Within r²SCAN, LaFe2Al3 in Cmcm is found to have a unit cell volume (24 atoms) of 432.0 Å³ and a volume per atom of 18.00 Å³. KTa3O8 in Cmcm was studied in r2SCAN+rVV10, where its unit cell volume (48 atoms) equals 714.2 Å³. Within GGA-PBEsol, LaCN2Cl in P21/m is found to have a unit cell volume of 155.4 Å³ and a number of atoms in the cell of 10. CrFe4Al3 in P4/mmm was studied in r²SCAN, where its unit cell volume (8 atoms) equals 97.52 Å³.